DFT results

CdZn$_3$SnO$_6$ [R3m, rhombohedral], neutral vacant O site (VO) (next to 4 Zn), 33-atom cell, from the pure elements by vdW-DF-cx (remark: doubtful: it includes the strain energy of another functional's geometry) -> defect formation energy 2.63 eV
K$_3$Pu$_2$TiS$_6$ [C2/m, monoclinic] by r2SCAN shifted to the HSE06 gap -> zero-frequency electronic refractive index 2.35, high-frequency dielectric constant 5.53, n(589 nm) 3.01, long-wavelength birefringence 0.401, birefringence value (Δn) at λ = 589 nm 1.253, direct optical absorption onset E$_{onset}$ at 1 μm⁻¹ 2.03 eV
NiSc [Cmcm, orthorhombic] by GGA-PBEsol -> softest optical mode frequency at q = 0 (negative if unstable) 144.6 cm^-1
Y$_2$RuIrGe$_2$ [Pmc2$_1$, orthorhombic] by r²SCAN -> electronic density of states N(E$_F$) with SO coupling 0.44 per eV per atom
Hf3C2S [P63/mmc] by r²SCAN -> atomic volume 14.1 Å³/atom
α-NbO$_2$, C atom occupying an O lattice site (CO), site 16f at 0.01 0.37 0.99 by HSE (remark: further charges may be stable; The perfect crystal gains by a distortion that a defect or a carrier set off in another calculation, so it is probably unstable at 0 K, and these numbers are for the undistorted form) -> (0/1−) level relative to the valence band maximum 0.93 eV, (0/1−) level's depth below the conduction band minimum 0.56 eV, (1−/2−) level relative to the valence band maximum 1.02 eV, (1−/2−) level's depth below the conduction band minimum 0.47 eV
ZnAlPS [Pmm2] by r2SCAN+rVV10 -> volumetric mass density 3.25 g cm⁻³, energy above the lowest-energy combination of other phases 37 meV per atom, E$_{coh}$ per atom 3.83 eV atom⁻¹
Pd$_4$Au [Immm, orthorhombic] by r²SCAN -> electronic density of states N(E$_F$) with SO coupling 1.34 per eV per atom
Ge by AM05 -> bulk modulus 66 GPa; vs lab value: bulk modulus 77.8 GPa (single crystal, 298 K, from single-crystal stiffnesses)
amorphous Hf64Si36 oxide by r2SCAN+rVV10 (remark: a learned potential made the glass; this method failed its lab check; its conductivities tend to be low) -> harmonic (Allen-Feldman) thermal conductivity at 100 K 0.344 W m-1 K-1, harmonic (Allen-Feldman) thermal conductivity at 150 K 0.466 W m-1 K-1, harmonic (Allen-Feldman) thermal conductivity at 200 K 0.557 W m-1 K-1, harmonic (Allen-Feldman) thermal conductivity at 250 K 0.624 W m-1 K-1, harmonic (Allen-Feldman) thermal conductivity at 400 K 0.741 W m-1 K-1, harmonic (Allen-Feldman) thermal conductivity at 500 K 0.780 W m-1 K-1
layered perovskite K$_2$SrTa$_2$O$_7$ by r2SCAN+SOC -> valence-band spin splitting Δ$_v$ 0.00 meV, coefficient α of the SOC-induced valence-band spin splitting 0.00 eV Å, conduction-band spin splitting 0.00 meV, conduction-band spin-splitting constant α 0.00 eV Å
Mn2Fe3Ge [P63/mmc], double counting: fixed, bands: r2scan, kelvin: 600 by r2SCAN+DMFT at 600 K with a fixed double counting -> spectral weight on magnetic ions normalised to the total at the poorer edge of the DMFT energy gap, assigned 0 if there is no gap or a broad band sets it 0.00 %, DMFT average long-lived local moment per Mn atom 3.45 μB
Cs$_2$RbBiF$_6$ [Fm$\bar{3}$m, cubic], (100)-oriented surface, terminated by F over 2 Cs, from the bulk band edges by HSE -> surface EA 0.23 eV
BaGa$_2$Ge$_2$O$_8$ [P2$_1$/c, monoclinic], K atom occupying a Ba lattice site (KBa) by DD-RSH-CAM (remark: further charges may be stable) -> (0/1−) level relative to the valence band maximum 2.80 eV, (0/1−) level's depth below the conduction band minimum 5.01 eV
amorphous HfSiYO$_x$ (Hf:Si:Y = 65:22:13) by r2SCAN+rVV10 (remark: a learned potential made the glass) -> vibrational specific heat (harmonic, T = 500 K) 0.387 J/g·K, vibrational specific heat (harmonic, T = 600 K) 0.402 J/g·K
ZrHf3Si3Ge [Pm] by DFT-LDA -> average DOS within approximately ±0.2 eV of the Fermi level 0.276 states/eV per atom
La4O4Se2S [Amm2] by r2SCAN+SOC -> intrinsic electrical conductivity divided by the relaxation time at 900 K 8.7e-05 ×10¹⁸ per Ω m s
CrOCl [Pmmn, orthorhombic] by r2SCAN+SOC -> Cr orbital moment for magnetization along the b axis -0.022 μB
La$_2$PdZn [P2$_1$/m, monoclinic] by r²SCAN -> stiffness matrix element C$_{11}$ 60.5 GPa, stiffness matrix element C$_{12}$ 45.2 GPa, stiffness matrix element C$_{13}$ 49.7 GPa, stiffness matrix element C$_{22}$ 73.3 GPa, stiffness matrix element C$_{23}$ 39.6 GPa, stiffness matrix element C$_{33}$ 54.2 GPa
Mo$_3$AlB$_4$ [Pmmm, orthorhombic] by r²SCAN -> interband imaginary permittivity ε″ at 3 eV 17, interband imaginary permittivity ε″ at 5 eV 12
Ni$_2$PdTiO$_6$ [R3, rhombohedral] by r2SCAN+U -> atomic volume 10.2 Å³/atom
Si, Cu-B pair (Cu$_\text{i}$–B$_\text{Si}$) by HSE -> pairing energy (E$_F$ at the VBM, positive means attraction) 0.51 eV, pairing energy (E$_F$ at midgap, positive means attraction) 0.51 eV, pairing energy (E$_F$ at the CBM, positive means attraction) 0.39 eV, pairing energy (neutral pair from neutral constituents, positive means attraction) 1.54 eV
Zr$_2$Cu$_2$Zn [P4/mbm, tetragonal] by r²SCAN -> CIELAB lightness 79, redness (a*) 0.00, b* value 1, chroma C* 1
Ba2VO4 [P21/c], neutral O vacancy, site 4e at 0.29 0.51 0.08, O-rich by r2SCAN+U -> defect formation energy 5.70 eV
MgGa$_4$ [Imma, orthorhombic] by r²SCAN -> volume-normalized absorption cross section of a small nanosphere in water (400–700 nm) 3.9 μm²/μm³, volume-normalized absorption cross section of a small nanosphere in water (700–1350 nm) 1.0 μm²/μm³
Sr2Ni [C2/m] by r2SCAN+rVV10 -> formation energy relative to the convex hull 110 meV per atom, E$_{coh}$ per atom 2.84 eV atom⁻¹, volumetric mass density 3.69 g cm⁻³
FrFe$_2$Cl$_6$ [C2, monoclinic] by r2SCAN+U+rVV10 -> formation energy -1.32 eV atom⁻¹
ZrTi$_2$C$_3$ [P$\bar{3}$m1, trigonal] by r²SCAN -> bulk modulus 247 GPa
Rb$_2$PbSnCl$_6$ [P2$_1$/c, monoclinic] by r2SCAN+rVV10 (remark: has imaginary modes; without LO-TO splitting) -> maximum zone-center phonon frequency (no LO-TO splitting) 239 cm^-1
ordered RbAgSe$_{0.5}$Te$_{0.5}$ [P$\bar{6}$m2, hexagonal], -3% biaxial strain in the (10-10) plane, other dimensions held by GGA-PBEsol -> softest optical mode frequency at q = 0 (negative if unstable) 42.09 cm^-1
Sn$_5$Sb [P6/mmm, hexagonal] by r²SCAN -> number of electrons in occupied 5s states per Sn atom 1.6, barycentre of the filled part of the Sn 5s band referenced to the Fermi energy -6.87 eV, number of electrons in occupied 5p states per Sn atom 2.4, barycentre of the filled part of the Sn 5p band referenced to the Fermi energy -3.28 eV, number of electrons in occupied 5s states per Sb atom 1.7, barycentre of the filled part of the Sb 5s band referenced to the Fermi energy -9.13 eV
Ta2Ni3S8 [Pbam] by r²SCAN -> formation energy -0.87 eV atom⁻¹